DFT results

Crystal, Symmetry, Theory, Result
BiVCl6, R-3, PBEsol, "unit cell volume (hexagonal axes, 24 atoms) 578.3 Å³"
PrFe4Co3O12, Im-3, PBE+U, unit cell volume (40 atoms) 421.2 Å³
CaMg2Bi2, P-3m1, r²SCAN+D4, unit cell volume (5 atoms) 148.8 Å³
Ca2Ag2In, "C2/c, no. 15", r²SCAN, unit cell volume (20 atoms) 501.0 Å³
AlB4N5, "I-4, no. 82", BEEF-vdW, unit cell volume 135.8 Å³; number of atoms in the cell 20; volume per atom 6.791 Å³
mercuric sulfate, "Pmn21, no. 31", r²SCAN, unit cell volume 154.2 Å³; number of atoms in the cell 12
Sr3ScIn12, "P4/mmm, no. 123", r²SCAN, unit cell volume 426.9 Å³; number of atoms in the cell 16
HfZrSe4, "R-3m, no. 166", PBE, unit cell volume (hexagonal axes) 408.8 Å³; number of formula units Z 3
AuAg4, I4/m, HSE06, unit cell volume 176.8 Å³; number of formula units Z 2
Ti2TaVSi8, "C222, no. 21", SevenNet-l3i5 (machine-learned potential), unit cell volume (24 atoms) 333.4 Å³
SiBiP, "P3m1, no. 156", r²SCAN+rVV10, unit cell volume 74.25 Å³; number of atoms in the cell 3
C3Ge2Si, "P3m1, no. 156", r²SCAN+rVV10, unit cell volume (6 atoms) 67.96 Å³
InGaPSb, "P2221, no. 17", SG4, unit cell volume 213.5 Å³; number of formula units Z 2
AlBiSe, "P21/m, no. 11", rVV10, unit cell volume (Z = 2) 183.9 Å³
NiMn2Cr2Se6, "R3, no. 146", r²SCAN, unit cell volume (hexagonal axes) 633.3 Å³; number of formula units Z 3
hcp magnesium, "P63/mmc, no. 194", r²SCAN+D4, unit cell volume (2 atoms) 44.94 Å³; volume per atom 22.47 Å³
perovskite potassium magnesium fluoride, -, PET-MAD-S 1.6 (machine-learned potential), unit cell volume (Z = 1) 62.82 Å³; volume per atom 12.56 Å³
beta-boron oxide, -, r²SCANh, unit cell volume 147.8 Å³; number of formula units Z 4
Hg2ZnSTe2, "I-4m2, no. 119", Stillinger-Weber (force field), unit cell volume 346.1 Å³; number of atoms in the cell 12; volume per atom 28.84 Å³
SnZnSe2, "P-6m2, no. 187", rev-vdW-DF2, unit cell volume (Z = 2) 250.9 Å³
BiSbTe, "P3m1, no. 156", PBEsol, unit cell volume 291.6 Å³; number of formula units Z 3
MgCdZn2Te4, "P3m1, no. 156", PET-OMat-S (machine-learned potential), unit cell volume (8 atoms) 259.6 Å³; volume per atom 32.45 Å³
rock-salt zinc oxide, "Fm-3m, no. 225", PET-OMat-S (machine-learned potential), unit cell volume (Z = 4) 81.78 Å³
LiZn3, "P63/mmc, no. 194", PBEsol, unit cell volume 107.9 Å³; number of formula units Z 2
AsGa2Al2N5, R3m, PBEsol, "unit cell volume (hexagonal axes, Z = 3) 352.0 Å³"
Sr2Cu2Ga, Immm, r²SCAN, unit cell volume (10 atoms) 242.4 Å³
MgZnAs4, "F222, no. 22", r²SCAN, unit cell volume 545.8 Å³; number of formula units Z 4
Hg6S5Se, Cm, PET-OMAD-S (machine-learned potential), unit cell volume (Z = 2) 621.0 Å³
CuAu-ordered InGaSb2, P-4m2, PBE+D3(BJ), unit cell volume 129.5 Å³; number of formula units Z 1; volume per atom 32.37 Å³
chalcopyrite MgSiP2, I-42d, LDA, unit cell volume (Z = 4) 326.3 Å³
Ta3Ru, "Fm-3m, no. 225", AM05+SOC, unit cell volume 260.1 Å³; number of atoms in the cell 16; volume per atom 16.26 Å³
InPaO4, "P4/mmm, no. 123", HSE06, unit cell volume (Z = 1) 73.56 Å³